Q: What does PET-OMat-S+D3(BJ) (machine-learned potential) give for AgCd2AlS4 (I-42m, no. 121)?
A: The lowest zone-center optical phonon frequency (negative if imaginary) is 35.29 1/cm.

Task: estimate the r2SCAN result for Zn2Sn2As3Sb (C2).
Answer: lowest zone-center optical phonon frequency (negative if imaginary) 60.34 1/cm

Q: What does BEEF-vdW give for InNbO4 (F-43m) (on the lattice of YNbO4)?
A: The lowest zone-center optical phonon frequency (negative if imaginary) is 125.1 1/cm.

Task: estimate the r2SCAN+D3(BJ) result for GeBiSe3 (R-3, no. 148).
Answer: lowest zone-center optical phonon frequency (negative if imaginary) 31.14 1/cm

Q: What does SevenNet-l3i5 (machine-learned potential) give for Ir2Rh (Immm, no. 71)?
A: The lowest zone-center optical phonon frequency (negative if imaginary) is 88.95 1/cm.

Q: What does r2SCAN give for Sn2HfGeN4 (Cm, no. 8) (+1% [010] uniaxial strain)?
A: The lowest zone-center optical phonon frequency (negative if imaginary) is 85.21 1/cm, the average ε_∞ is 8.560 and the static refractive index n(0) averaged over directions is 2.926.

Task: estimate the r2SCAN result for Cd3Al3Bi3SeS2 (Cm, no. 8) (lattice parameters set to Cd3Ga3Bi3SeS2 values).
Answer: lowest zone-center optical phonon frequency (negative if imaginary) 39.63 1/cm

Q: What does SevenNet-0 (machine-learned potential) give for Co6Zn3Si2Ge (Cmmm, no. 65) (under biaxial strain of +1% in the (001) plane)?
A: The lowest zone-center optical phonon frequency (negative if imaginary) is 71.61 1/cm.

Task: estimate the PBEsol result for BaNiSn2 (R-3m, no. 166).
Answer: lowest zone-center optical phonon frequency (negative if imaginary) 86.38 1/cm, basal-plane resistivity due to electron-phonon scattering at room temperature 16.55 μΩ cm, c-axis ρ_e-ph at room temperature 38.11 μΩ cm, electron-phonon mass enhancement parameter λ 0.284 and electron mean free path at room temperature 9.840 nm

Task: estimate the PET-OMat-S (machine-learned potential) result for ZrPd2 (Fddd, no. 70).
Answer: lowest zone-center optical phonon frequency (negative if imaginary) 37.41 1/cm

Q: What does MACE-MPA-0 (machine-learned potential) give for CdHgZn2S4 (R3m, no. 160)?
A: The lowest zone-center optical phonon frequency (negative if imaginary) is 30.77 1/cm.

Task: estimate the SevenNet-0 (machine-learned potential) result for Hf2Mn3Ir (R-3m, no. 166) (under biaxial strain of -3% in the (11-20) plane) (remark: not the ground state; doubtful: it relaxed to a cell whose proportions differ from the given one's by over 8%).
Answer: lowest zone-center optical phonon frequency (negative if imaginary) 74.92 1/cm